DFT results

Sr3MgGe2O8 [P-3m1] | r2SCAN | cell volume V 189.6 Å³ | number of atoms in the cell 14